| formula | symmetry | functional | phonon entropy at 50 K [J/(mol K)] | phonon entropy at 100 K [J/(mol K)] | phonon entropy at 200 K [J/(mol K)] | phonon entropy at 298 K [J/(mol K)] | phonon entropy at 600 K [J/(mol K)] | phonon entropy at 1000 K [J/(mol K)] |
|---|---|---|---|---|---|---|---|---|
| lanthanum phosphide (LaP5) | P21/m | r2SCAN | 16.8 | 50.4 | 112.2 | 160.2 | 256.2 | 330.6 |
| C10H12CdN4O4 | P-1 | r²SCAN+rVV10 | 43 | 124 | 254 | 363 | 639 | 924 |